BaGa2Te4 (#66) / r2SCAN+rVV10 / 1D u_rms(Ba) at 298 K 0.130 Å / 1D u_rms(Ga) at 298 K 0.122 Å / 1D u_rms(Te) at 298 K 0.122 Å
Ca(ClO2)2 (Ccce) / r2SCAN+rVV10 / 1D u_rms(Ca) at 298 K 0.099 Å / 1D u_rms(Cl) at 298 K 0.104 Å / 1D u_rms(O) at 298 K 0.115 Å
PrMn2Si2 (#139) / r2SCAN / 1D u_rms(Pr) at 298 K 0.072 Å / 1D u_rms(Mn) at 298 K 0.079 Å / 1D u_rms(Si) at 298 K 0.077 Å
GaGeSe3 (#162) / r2SCAN+rVV10 / 1D u_rms(Ga) at 298 K 0.129 Å / 1D u_rms(Ge) at 298 K 0.108 Å / 1D u_rms(Se) at 298 K 0.113 Å
RbMgP (#129) / r2SCAN+rVV10 / 1D u_rms(Rb) at 298 K 0.132 Å / 1D u_rms(Mg) at 298 K 0.101 Å / 1D u_rms(P) at 298 K 0.098 Å
TlZn(SO4)Cl (#14) / r2SCAN / 1D u_rms(Tl) at 298 K 0.192 Å / 1D u_rms(Zn) at 298 K 0.136 Å / 1D u_rms(S) at 298 K 0.125 Å / 1D u_rms(Cl) at 298 K 0.169 Å / 1D u_rms(O) at 298 K 0.173 Å
SrCaYRuO6 (Pc) / r2SCAN / 1D u_rms(Sr) at 298 K 0.083 Å / 1D u_rms(Ca) at 298 K 0.091 Å / 1D u_rms(Y) at 298 K 0.064 Å / 1D u_rms(Ru) at 298 K 0.054 Å / 1D u_rms(O) at 298 K 0.087 Å
SmRuSi (#129) / r2SCAN / 1D u_rms(Sm) at 298 K 0.087 Å / 1D u_rms(Ru) at 298 K 0.075 Å / 1D u_rms(Si) at 298 K 0.081 Å
hexagonal LiZnSb / r2SCAN / 1D u_rms(Li) at 298 K 0.194 Å / 1D u_rms(Zn) at 298 K 0.115 Å / 1D u_rms(Sb) at 298 K 0.096 Å
La5Sn3Br (#193) / r2SCAN / 1D u_rms(La) at 298 K 0.103 Å / 1D u_rms(Sn) at 298 K 0.101 Å / 1D u_rms(Br) at 298 K 0.098 Å
ScCu4In (#216) / r2SCAN / 1D u_rms(Sc) at 298 K 0.084 Å / 1D u_rms(Cu) at 298 K 0.082 Å / 1D u_rms(In) at 298 K 0.080 Å
CaTa2O6 (#136) / r2SCAN / 1D u_rms(Ca) at 298 K 0.085 Å / 1D u_rms(Ta) at 298 K 0.071 Å / 1D u_rms(O) at 298 K 0.083 Å